Q: What does r2SCAN meta-GGA give for tetragonal CoRh2Sb?
A: The interband contribution to ε_2 at 0.5 eV is 15, the interband contribution to ε_2 at 0.75 eV is 14, the interband contribution to ε_2 at 1 eV is 16, the interband contribution to ε_2 at 1.25 eV is 17, the interband contribution to ε_2 at 1.5 eV is 21 and the interband contribution to ε_2 at 2 eV is 24.

Q: What does r²SCAN+rVV10 give for Bi2SbAs (R3m)?
A: The interband contribution to ε_2 at 0.5 eV is 3.0, the interband contribution to ε_2 at 0.75 eV is 19, the interband contribution to ε_2 at 1 eV is 18, the interband contribution to ε_2 at 1.25 eV is 18, the interband contribution to ε_2 at 1.5 eV is 18 and the interband contribution to ε_2 at 2 eV is 28.

Q: What does r2SCAN meta-GGA give for Pt7GaGe2Bi2 (I4/mmm)?
A: The interband contribution to ε_2 at 3 eV is 14 and the interband contribution to ε_2 at 5 eV is 6.3.

Q: What does r2SCAN meta-GGA give for the yttrium gallium silicide Y3Ga4Si2 (C2/m)?
A: The interband contribution to ε_2 at 0.5 eV is 12, the interband contribution to ε_2 at 0.75 eV is 7.8, the interband contribution to ε_2 at 1 eV is 16, the interband contribution to ε_2 at 1.25 eV is 23, the interband contribution to ε_2 at 1.5 eV is 25 and the interband contribution to ε_2 at 2 eV is 32.

Task: estimate the r2SCAN meta-GGA result for the Ca-Ni-Ag compound CaNiAg (Imma).
Answer: interband contribution to ε_2 at 3 eV 7.7 and interband contribution to ε_2 at 5 eV 2.9

Q: What does r²SCAN+rVV10 give for CaAgBi (Pnma)?
A: The interband contribution to ε_2 at 3 eV is 20 and the interband contribution to ε_2 at 5 eV is 6.1.

Q: What does r2SCAN meta-GGA give for Y2AgAl3 (Fmmm)?
A: The interband contribution to ε_2 at 0.5 eV is 61, the interband contribution to ε_2 at 0.75 eV is 21, the interband contribution to ε_2 at 1 eV is 22, the interband contribution to ε_2 at 1.25 eV is 25, the interband contribution to ε_2 at 1.5 eV is 21 and the interband contribution to ε_2 at 2 eV is 11.

Q: What does r2SCAN meta-GGA give for the Ta-Cr-Ru compound Ta4CrRu3 (P4/mmm)?
A: The interband contribution to ε_2 at 3 eV is 22 and the interband contribution to ε_2 at 5 eV is 14.

Task: estimate the r²SCAN+rVV10 result for BiPt2Te3 (P-3m1).
Answer: interband contribution to ε_2 at 3 eV 12 and interband contribution to ε_2 at 5 eV 6.2

Task: estimate the r2SCAN meta-GGA result for the Mg-Ir-Cu compound Mg3Ir2Cu (Cmmm).
Answer: interband contribution to ε_2 at 3 eV 11 and interband contribution to ε_2 at 5 eV 6.1

Q: What does r2SCAN meta-GGA give for the Y-Rh-Ag compound Y3RhAg2 (P-3m1)?
A: The interband contribution to ε_2 at 0.5 eV is 48, the interband contribution to ε_2 at 0.75 eV is 31, the interband contribution to ε_2 at 1 eV is 23, the interband contribution to ε_2 at 1.25 eV is 13, the interband contribution to ε_2 at 1.5 eV is 9.7 and the interband contribution to ε_2 at 2 eV is 7.6.

Task: estimate the r2SCAN meta-GGA result for the Ca-La-Rh-Pt compound CaLaRhPt (Amm2).
Answer: interband contribution to ε_2 at 3 eV 13 and interband contribution to ε_2 at 5 eV 6.7

Q: What does r2SCAN meta-GGA give for CaRuRh2Ga4 (R-3m)?
A: The interband contribution to ε_2 at 0.5 eV is 22, the interband contribution to ε_2 at 0.75 eV is 33, the interband contribution to ε_2 at 1 eV is 21, the interband contribution to ε_2 at 1.25 eV is 22, the interband contribution to ε_2 at 1.5 eV is 22 and the interband contribution to ε_2 at 2 eV is 18.

Q: What does r2SCAN meta-GGA give for the Ti-Co-Rh compound TiCo4Rh (F-43m)?
A: The interband contribution to ε_2 at 3 eV is 23 and the interband contribution to ε_2 at 5 eV is 7.8.

Task: estimate the r2SCAN meta-GGA result for the barium calcium aluminum germanide BaCa2Al2Ge2 (Immm).
Answer: interband contribution to ε_2 at 0.5 eV 2.3, interband contribution to ε_2 at 0.75 eV 5.4, interband contribution to ε_2 at 1 eV 8.0, interband contribution to ε_2 at 1.25 eV 11, interband contribution to ε_2 at 1.5 eV 9.5 and interband contribution to ε_2 at 2 eV 12

Q: What does r2SCAN meta-GGA give for the strontium silver germanide SrAg2Ge2 (I4/mmm)?
A: The interband contribution to ε_2 at 3 eV is 12 and the interband contribution to ε_2 at 5 eV is 7.0.

Task: estimate the r2SCAN meta-GGA result for the Hf-Ti-Zn compound Hf2TiZn (P4/mmm).
Answer: interband contribution to ε_2 at 0.5 eV 52, interband contribution to ε_2 at 0.75 eV 46, interband contribution to ε_2 at 1 eV 35, interband contribution to ε_2 at 1.25 eV 24, interband contribution to ε_2 at 1.5 eV 17 and interband contribution to ε_2 at 2 eV 18

Task: estimate the r2SCAN meta-GGA result for the Ag-Zn-Ga compound Ag3ZnGa2 (Pmmn).
Answer: interband contribution to ε_2 at 3 eV 10 and interband contribution to ε_2 at 5 eV 3.5

Task: estimate the r2SCAN meta-GGA result for GdRuSi (P4/nmm).
Answer: interband contribution to ε_2 at 3 eV 9.3 and interband contribution to ε_2 at 5 eV 9.7

Task: estimate the r²SCAN+rVV10 result for the barium strontium tin antimonide Ba2SrSn2Sb4 (C2/m).
Answer: interband contribution to ε_2 at 0.5 eV 8.2, interband contribution to ε_2 at 0.75 eV 20, interband contribution to ε_2 at 1 eV 22, interband contribution to ε_2 at 1.25 eV 16, interband contribution to ε_2 at 1.5 eV 13 and interband contribution to ε_2 at 2 eV 14

Q: What does r2SCAN meta-GGA give for the Y-Ni-Pt-In compound Y3Ni2PtIn3 (P-62m)?
A: The interband contribution to ε_2 at 3 eV is 11 and the interband contribution to ε_2 at 5 eV is 7.0.

Task: estimate the r2SCAN meta-GGA result for Y2RuAg (P4/mmm).
Answer: interband contribution to ε_2 at 0.5 eV 37, interband contribution to ε_2 at 0.75 eV 24, interband contribution to ε_2 at 1 eV 25, interband contribution to ε_2 at 1.25 eV 23, interband contribution to ε_2 at 1.5 eV 18 and interband contribution to ε_2 at 2 eV 13

Task: estimate the r2SCAN meta-GGA result for La3IrPt2Ga3 (P-62m).
Answer: interband contribution to ε_2 at 3 eV 12 and interband contribution to ε_2 at 5 eV 9.5

Task: estimate the r2SCAN meta-GGA result for MgAg4Al2 (R-3m).
Answer: interband contribution to ε_2 at 0.5 eV 51, interband contribution to ε_2 at 0.75 eV 48, interband contribution to ε_2 at 1 eV 45, interband contribution to ε_2 at 1.25 eV 28, interband contribution to ε_2 at 1.5 eV 20 and interband contribution to ε_2 at 2 eV 16

Task: estimate the r2SCAN meta-GGA result for the titanium nickel arsenide TiNiAs (Pnma).
Answer: interband contribution to ε_2 at 3 eV 14 and interband contribution to ε_2 at 5 eV 8.8

Task: estimate the r2SCAN meta-GGA result for the La-Ni-Ga compound La2NiGa3 (Cm).
Answer: interband contribution to ε_2 at 0.5 eV 38, interband contribution to ε_2 at 0.75 eV 34, interband contribution to ε_2 at 1 eV 32, interband contribution to ε_2 at 1.25 eV 32, interband contribution to ε_2 at 1.5 eV 26 and interband contribution to ε_2 at 2 eV 23

Q: What does r2SCAN meta-GGA give for the silver copper sulfide AgCu3S3 (R-3)?
A: The interband contribution to ε_2 at 0.5 eV is 41, the interband contribution to ε_2 at 0.75 eV is 16, the interband contribution to ε_2 at 1 eV is 10, the interband contribution to ε_2 at 1.25 eV is 4.4, the interband contribution to ε_2 at 1.5 eV is 2.2 and the interband contribution to ε_2 at 2 eV is 0.54.

Q: What does r2SCAN meta-GGA give for the rhenium phosphide Re3P4 (C2/m)?
A: The interband contribution to ε_2 at 0.5 eV is 30, the interband contribution to ε_2 at 0.75 eV is 18, the interband contribution to ε_2 at 1 eV is 13, the interband contribution to ε_2 at 1.25 eV is 12, the interband contribution to ε_2 at 1.5 eV is 13 and the interband contribution to ε_2 at 2 eV is 15.

Task: estimate the r2SCAN meta-GGA result for SrRh3Cu2 (P6/mmm).
Answer: interband contribution to ε_2 at 0.5 eV 83, interband contribution to ε_2 at 0.75 eV 80, interband contribution to ε_2 at 1 eV 46, interband contribution to ε_2 at 1.25 eV 47, interband contribution to ε_2 at 1.5 eV 35 and interband contribution to ε_2 at 2 eV 23

Task: estimate the r2SCAN meta-GGA result for Cu3Zn4Al (C2/m).
Answer: interband contribution to ε_2 at 0.5 eV 33, interband contribution to ε_2 at 0.75 eV 15, interband contribution to ε_2 at 1 eV 12, interband contribution to ε_2 at 1.25 eV 12, interband contribution to ε_2 at 1.5 eV 21 and interband contribution to ε_2 at 2 eV 33

Q: What does r2SCAN meta-GGA give for the scandium titanium tin nitride ScTiSnN (P63mc)?
A: The interband contribution to ε_2 at 3 eV is 12 and the interband contribution to ε_2 at 5 eV is 9.5.

Q: What does r2SCAN meta-GGA give for the V-Ga-Al compound V2Ga3Al4 (C2/m)?
A: The interband contribution to ε_2 at 0.5 eV is 25, the interband contribution to ε_2 at 0.75 eV is 21, the interband contribution to ε_2 at 1 eV is 23, the interband contribution to ε_2 at 1.25 eV is 27, the interband contribution to ε_2 at 1.5 eV is 30 and the interband contribution to ε_2 at 2 eV is 33.